First-principles data

formula, space group, functional, result
monoclinic Fe3ZnCa4Si8O24, "P2, monoclinic", HSE06, largest unsigned sphere-projected magnetic moment among iron sites 3.49 μB
orthorhombic NiMgFrF6, "Imma, orthorhombic", HSE06, largest unsigned sphere-projected magnetic moment among nickel sites 0.84 μB